Computed values

With DFT (PBE), we obtain for w-boron nitride (+0.8% biaxial strain parallel to (11-20)) a me* of 0.41 m_e.

With r2SCAN meta-GGA, we obtain for LiZn3AsSe2 (space group Imm2) a me* of 0.12 m_e.

Calculations on Sr2ScTaO6 (space group R-3) with DFT (PBEsol) yield a me* of 0.73 m_e.

Calculations on antifluorite Na2Se (space group Fm-3m) with mBJ yield a me* of 0.37 m_e.

With r2SCAN meta-GGA, we obtain for cesium chromium selenide (CsCr5Se8) (space group C2/m, No. 12) a me* of 1.35 m_e.

With rSCAN, we obtain for HgZn2SeTe2 (space group I-4m2, No. 119) a me* of 0.06 m_e.

With r2SCAN meta-GGA, we obtain for NaCuHfSe3 (space group Cmcm) a me* of 0.53 m_e.

With DFT-LDA, we obtain for sodium bismuth selenide (NaBiSe2) (space group R-3m, No. 166) a me* of 0.16 m_e.

Calculations on zinc blende boron monophosphide (ε_[001] = +1.6%, uniaxial) with GFN1-xTB (tight binding) yield a me* of 0.53 m_e. In experiments on unstrained BP (zincblende, F-43m), the electron mass is 0.67 m_e (300 K).

With DFT-LDA, we obtain for zinc-blende AlAs (space group F-43m) (-3.6% uniaxial strain along [110], other dimensions held) (remark: doubtful) a me* of 0.31 m_e. In the lab, unstrained AlAs (zincblende, F-43m) shows an electron mass of 0.35 m_e (X minimum).

Calculations on calcium diiodide (space group Pnnm, No. 58) with DFT (PBE) yield a me* of 0.68 m_e.

Calculations on NaYSn2O6 (space group P4/mmm) with DFT (PBEsol) yield a me* of 0.23 m_e.